1. Cr13CoIr2 [#123]: MACE-MPA-0 (machine-learned potential) volume of the unit cell (16 atoms) 194.0 Å³, volume per atom 12.12 Å³
2. C4N5S3 [P-1]: rVV10 volume of the unit cell 325.2 Å³, number of formula units Z 2
3. B13O6S9 [#143]: r²SCAN+rVV10 volume of the unit cell (56 atoms) 712.9 Å³, volume per atom 12.73 Å³
4. Sr2IrO4 [I4/mmm]: SevenNet-0 (machine-learned potential) volume of the unit cell (14 atoms) 199.9 Å³, volume per atom 14.28 Å³
5. BiInO4 [#65]: r2SCAN volume of the unit cell 160.8 Å³, number of formula units Z 2
6. Ti2Te3 [#148]: SevenNet-0 (machine-learned potential) volume of the unit cell (hexagonal axes) 758.1 Å³, number of formula units Z 6, volume per atom 25.27 Å³
7. LiBi2VO6 [#9]: r²SCAN+rVV10 volume of the unit cell (40 atoms) 574.4 Å³
8. KInTi2O6 [#26]: r²SCAN+U volume of the unit cell (20 atoms) 226.4 Å³
9. WMoSi4 [#123]: r2SCAN volume of the unit cell 80.42 Å³, number of formula units Z 1, volume per atom 13.40 Å³
10. Mo10Si6C [#162]: PET-MAD-S 1.6 (machine-learned potential) volume of the unit cell (Z = 1) 233.7 Å³
11. chalcopyrite AgGaSe2 [#122]: LDA volume of the unit cell (16 atoms) 380.4 Å³
12. V3Se5 [C2/m]: r²SCAN+rVV10 volume of the unit cell (Z = 4) 646.1 Å³
13. Cd3STe2 [#44]: HSE06 volume of the unit cell 380.7 Å³, number of formula units Z 2, volume per atom 31.72 Å³
14. Nb3TiSi2Sn2 [#187]: PBEsol volume of the unit cell (16 atoms) 297.2 Å³
15. Cr2Fe3Co2 [#8]: PBEsol volume of the unit cell (14 atoms) 150.1 Å³
16. In4ISe2S [#8]: MACE-MPA-0 (machine-learned potential) volume of the unit cell 512.8 Å³, number of formula units Z 2
17. Ga4AsSb2P [#6]: PET-OMat-S (machine-learned potential) volume of the unit cell 209.2 Å³, number of formula units Z 1, volume per atom 26.14 Å³
18. KCl2F [#123]: PET-MAD-S 1.6+D3(BJ) (machine-learned potential) volume of the unit cell (4 atoms) 95.77 Å³
19. V2CoPd9 [#123]: PBEsol volume of the unit cell (12 atoms) 167.6 Å³
20. CaCd7O8 [#156]: SevenNet-l3i5 (machine-learned potential) volume of the unit cell 275.1 Å³, number of formula units Z 1, volume per atom 17.20 Å³
21. MgBiS2I [#12]: PBEsol volume of the unit cell 498.7 Å³, number of atoms in the cell 20, volume per atom 24.94 Å³
22. IrCo2Ni [#11]: PET-OMat-S (machine-learned potential) volume of the unit cell 95.42 Å³, number of atoms in the cell 8
23. MnNiZn2 [P4/mmm]: LDA volume of the unit cell (Z = 1) 46.09 Å³
24. RhPb [P6/mmm]: MACE-MPA-0 (a learned potential that was trained on PBE), at its own relaxed structure and not DFT's volume of the unit cell (Z = 3) 129.3 Å³, volume per atom 21.55 Å³